At the PBEsol with the coupling to phonons level, InCo3Zr3 (space group Cmcm, #63) shows an electronic specific heat coefficient γ of 17.51 mJ/(mol K²).

At the PBEsol with the coupling to phonons level, ZnCa4Si7 (space group P-6m2, #187) shows an electronic specific heat coefficient γ of 20.70 mJ/(mol K²).

At the PBEsol with the coupling to phonons level, Ti3MgN4 (space group Cmmm, #65) shows an electronic specific heat coefficient γ of 8.76 mJ/(mol K²).

At the PBEsol with the coupling to phonons level, Sc6Rh7Al16 (space group Fm-3m) shows an electronic specific heat coefficient γ of 69.28 mJ/(mol K²).

According to PBEsol with the coupling to phonons, RuTcZr2 (space group Fm-3m, #225) has an electronic specific heat coefficient γ of 4.80 mJ/(mol K²).

At the PBEsol with the coupling to phonons level, Ba2Ir5B4 (space group Fmmm) shows an electronic specific heat coefficient γ of 16.24 mJ/(mol K²).